## Al3AsInSb3 (space group P1)
r2SCANh results
remark: doubtful: it includes the strain energy of another functional's geometry
ΔE_mix vs. Cm InAl3Sb4 and Cm InAl3As4: 21.09 meV per atom